Calculated properties

When Sr4Mn3O8Cl2 (space group I4/mmm) (temp. 600 K) is calculated with r2SCAN+U+rVV10, the median speed (heat carriers along the best direction) is 2.7 km/s and the median lifetime (heat carriers along the best direction) is 2.3 ps.
When LaCrS3 (space group Pnma) (temp. 600 K) is calculated with r²SCAN, the median speed (heat carriers along the best direction) is 2.0 km/s and the median lifetime (heat carriers along the best direction) is 3.3 ps.
We ran r²SCAN on Ge3O4 (space group Pbam) (temp. 300 K) and found that its median speed (heat carriers along the worst direction) is 2.0 km/s and its median lifetime (heat carriers along the worst direction) is 22 ps.
We ran r²SCAN on α-NaAlO2 (temp. 600 K) and found that its median speed (heat carriers along the worst direction) is 4.0 km/s and its median lifetime (heat carriers along the worst direction) is 2.8 ps.